DFT results

LaMnSbO6 in P312, external pressure of 3 GPa; r2SCAN; calculated band gap 2.64 eV
thomsenolite (NaCaAlF6·H2O); r2SCAN; CBM effective mass 0.56 m0